First-principles data

Crystal, Symmetry, Theory, Volume of the unit cell (Z = 2) [Å³]
Rb2PtCl2F4, "I4/mmm, #139", r²SCAN, 370.1